With PET-OMat-S (machine-learned potential), we obtain for tetragonal Au4Ge (I-42m) a lowest zone-centre optic mode frequency (negative when imaginary) of -27.48 cm⁻¹.

With DFT-PBEsol, we obtain for Cs2RbKF4 (P2/m) a lowest zone-centre optic mode frequency (negative when imaginary) of 45.66 cm⁻¹, a direction-averaged optical dielectric constant of 2.285 and an orientationally averaged refractive index in the long-wavelength limit of 1.512.

Calculations on rhombohedral BaSrTe2O6 (R-3) with DFT-PBEsol yield a lowest zone-centre optic mode frequency (negative when imaginary) of 71.02 cm⁻¹, a direction-averaged optical dielectric constant of 3.663, an orientationally averaged refractive index in the long-wavelength limit of 1.914 and a Δn (n_e − n_o) of -0.195.

With DFT-HSE06, we obtain for rhombohedral BaPdCdGa (R3m) (uniaxial [0001] strain of -2%) a lowest zone-centre optic mode frequency (negative when imaginary) of 63.61 cm⁻¹.

With EAM (force field), we obtain for tetragonal NiAg2 (I4/mmm) a lowest zone-centre optic mode frequency (negative when imaginary) of 98.17 cm⁻¹.

Calculations on tetragonal GeSiC2 (P-4m2) with DFT-PBEsol yield a lowest zone-centre optic mode frequency (negative when imaginary) of 282.2 cm⁻¹, an isotropic average of the lattice thermal conductivity tensor at room temperature of 219.4 W/mK, a phonon thermal conductivity κ_ph in the plane normal to c at room temperature of 239.2 W/mK, a lattice thermal conductivity in the c direction at room temperature of 179.7 W/mK and a mean phonon thermal conductivity κ_ph at room temperature, excluding phonon-isotope scattering of 335.2 W/mK.

Calculations on monoclinic Hf2ZrSSe5 (Cm) (+2% isotropic strain within the (001) plane) with rVV10 yield a lowest zone-centre optic mode frequency (negative when imaginary) of 49.87 cm⁻¹.

With PET-MAD-S 1.6+D3(BJ) (machine-learned potential), we obtain for rhombohedral RbAsTe2 (R3m) a lowest zone-centre optic mode frequency (negative when imaginary) of 53.89 cm⁻¹.

With PET-OMat-S+D3(BJ) (machine-learned potential), we obtain for rhombohedral Ba2HgO3 (R-3m) a lowest zone-centre optic mode frequency (negative when imaginary) of 48.46 cm⁻¹.

Calculations on Sr2SeTe (R-3m) with DFT-r2SCAN yield a lowest zone-centre optic mode frequency (negative when imaginary) of 96.09 cm⁻¹, an isotropic average of the lattice thermal conductivity tensor at room temperature of 6.987 W/mK, a phonon thermal conductivity κ_ph in the plane normal to c at room temperature of 6.673 W/mK, a lattice thermal conductivity in the c direction at room temperature of 7.615 W/mK and a mean phonon thermal conductivity κ_ph at room temperature, excluding phonon-isotope scattering of 7.261 W/mK.

Calculations on K2ZnO2 (I4/mmm) with DFT (LDA) yield a lowest zone-centre optic mode frequency (negative when imaginary) of 71.77 cm⁻¹.

Calculations on tetragonal Cs2SnCl2I2 (I4/mmm) (-0.8% isotropic strain within the (100) plane) with PET-OMAD-S+D3(BJ) (machine-learned potential) yield a lowest zone-centre optic mode frequency (negative when imaginary) of 26.07 cm⁻¹.

Calculations on CdY2PbO6 (R3) (on the lattice of CdBi2PbO6) with DFT-HSE06 yield a lowest zone-centre optic mode frequency (negative when imaginary) of 58.30 cm⁻¹.

With rVV10, we obtain for monoclinic C8H5NiS5 (P2_1) (at 1.5 gigapascals) a lowest zone-centre optic mode frequency (negative when imaginary) of 26.73 cm⁻¹.

With DFT-PBEsol, we obtain for RuCoNiAl3 (P4mm) a lowest zone-centre optic mode frequency (negative when imaginary) of 139.9 cm⁻¹, an ab-plane electron-phonon resistivity at room temperature of 9.380 μΩ cm, a c-axis ρ_e-ph at room temperature of 10.83 μΩ cm, a λ of 0.144 and an electronic mean free path at room temperature of 21.08 nm.

With r2SCAN+rVV10, we obtain for monoclinic Sn2PbGeSe2Te2 (Pm) (+0.8% isotropic strain within the (001) plane) a lowest zone-centre optic mode frequency (negative when imaginary) of 24.26 cm⁻¹.

With DFT (LDA), we obtain for rhombohedral GaAlTe3 (R3c) a lowest zone-centre optic mode frequency (negative when imaginary) of 53.52 cm⁻¹.

Calculations on rhombohedral Ba2IrCu (R3m) (+0.75% isotropic strain within the (0001) plane) with DFT-PBEsol yield a lowest zone-centre optic mode frequency (negative when imaginary) of 58.02 cm⁻¹.

With DFT-PBEsol, we obtain for monoclinic Sc2GaN3 (P2/m) a lowest zone-centre optic mode frequency (negative when imaginary) of -71.03 cm⁻¹.

Calculations on cubic TiCuRhGa (F-43m) with DFT-PBEsol yield a lowest zone-centre optic mode frequency (negative when imaginary) of 115.7 cm⁻¹.

Calculations on tetragonal IrGe2 (I4/mcm) with HISS+SOC yield a lowest zone-centre optic mode frequency (negative when imaginary) of 76.28 cm⁻¹.

Calculations on CrMoNi8 (P4/m) with MACE-MPA-0 (machine-learned potential) yield a lowest zone-centre optic mode frequency (negative when imaginary) of 141.6 cm⁻¹.

Calculations on orthorhombic Nb5Cr (Cmmm) with DFT-HSE06 yield a lowest zone-centre optic mode frequency (negative when imaginary) of 120.7 cm⁻¹.

Calculations on HfSi2GeO8 (Cmmm) with PET-OMAD-S (machine-learned potential) yield a lowest zone-centre optic mode frequency (negative when imaginary) of 72.67 cm⁻¹, an isotropic average of the lattice thermal conductivity tensor at room temperature of 11.97 W/mK and a mean phonon thermal conductivity κ_ph at room temperature, excluding phonon-isotope scattering of 12.12 W/mK.